Simulation summary

Calculations on CeCrS3 (Pnma) with DFT-r2SCAN yield a total spin moment of 0.5 μB per formula unit.

With r2SCAN+rVV10, we obtain for rhombohedral silicon oxide phosphate (Si$_{5}$O(PO$_{4}$)$_{6}$) (#148) a total spin moment of 0.00 μB per formula unit.

Calculations on triclinic K$_{2}$Cu$_{3}$RhF$_{12}$ (#2) with r2SCAN+U yield a total spin moment of 2.00 μB per formula unit.

Calculations on hexagonal FeIn (#191) with DFT-r2SCAN (remark: another spin order may be lower) yield a total spin moment of 2.40 μB per formula unit.

With DFT-HSE06, we obtain for orthorhombic Y$_{2}$MoO$_{6}$ (#68) a total spin moment of 0.00 μB per formula unit.

With DFT-r2SCAN, we obtain for MgCdTe2 (Cmmm) a total spin moment of 0.00 μB per formula unit.

Calculations on rhombohedral CoNiSi$_{4}$ (#166) with DFT-r2SCAN yield a total spin moment of 0.00 μB per formula unit.

With DFT-r2SCAN, we obtain for monoclinic NaGe$_{2}$N$_{3}$ (#15) a total spin moment of 0.00 μB per formula unit.

With DFT-PBEsol, we obtain for rhombohedral Ni$_{4}$Be$_{4}$P (#160) a total spin moment of 0.00 μB per formula unit.

With r2SCAN+rVV10, we obtain for Ni2TaTe2 (Pnma) a total spin moment of 0.00 μB per formula unit.

With DFT-HSE06, we obtain for Rb2TlLuF6 (P21/c) a total spin moment of 0.00 μB per formula unit.

With LDA+U, we obtain for orthorhombic MnPbO$_{4}$ (#65) (remark: another spin order may be lower) a total spin moment of 3.03 μB per formula unit.

Calculations on orthorhombic CsNa$_{2}$LaBi$_{2}$ (#57) with DFT-r2SCAN yield a total spin moment of 0.00 μB per formula unit.

Calculations on FeCoSi2 (P21) with DFT-r2SCAN yield a total spin moment of 1.05 μB per formula unit.

Calculations on rhombohedral AgPt$_{2}$O$_{4}$ (#166) with r2SCAN+rVV10 yield a total spin moment of 0.00 μB per formula unit.

With r2SCAN+rVV10, we obtain for monoclinic La$_{4}$CoCu$_{3}$ (#6) a total spin moment of 0.00 μB per formula unit.

With DFT-PBE, we obtain for cubic YCu$_{4}$In (#216) a total spin moment of 0.00 μB per formula unit.

With HSE03, we obtain for cubic Gd$_{3}$GaC (#221) (remark: another spin order may be lower) a total spin moment of 21.21 μB per formula unit.

With r2SCAN+rVV10, we obtain for trigonal NaBa$_{2}$N (#164) a total spin moment of 0.00 μB per formula unit.

Calculations on hexagonal Sc$_{3}$Mn$_{3}$Al$_{7}$Si$_{5}$ (#194) with DFT-r2SCAN yield a total spin moment of 0.00 μB per formula unit.

Calculations on tetragonal Gd$_{2}$MgPb$_{2}$ (#127) with DFT-r2SCAN yield a total spin moment of 0.00 μB per formula unit.

With DFT-r2SCAN, we obtain for hexagonal Lu$_{3}$Y (#194) a total spin moment of 2.4 μB per formula unit.

With r2SCAN+rVV10, we obtain for SrSn3S4 (Pm-3m) a total spin moment of 0.00 μB per formula unit.

Calculations on trigonal KSn$_{2}$Se$_{3}$ (#164) with r2SCAN+rVV10 yield a total spin moment of 0.00 μB per formula unit.